Simulation summary

DFT (PBE) run on perovskite NaMoO3 finished: crystal density = 4.69 g/cm3, decomposition energy ΔE_d (compound minus competing phases) = 17 meV atom⁻¹, cohesive energy E_c = 5.37 eV atom⁻¹, Fermi-level density of states = 0.22 per eV per atom
DFT (r2SCAN) run on orthorhombic CuGeO3 (Pmma) finished: crystal density = 5.03 g/cm3, decomposition energy ΔE_d (compound minus competing phases) = 33 meV atom⁻¹, cohesive energy E_c = 4.62 eV atom⁻¹; vs measured: density 5.1 g/cm³ (300 K)
hybrid DFT (HSE06) run on Cs2LiLuF6 (Fm-3m) finished: calculated minimum vertical gap between the valence and conduction bands = 9.38 eV
DFT (PBEsol) run on NbFeAs (F-43m) finished: K_0 = 209 GPa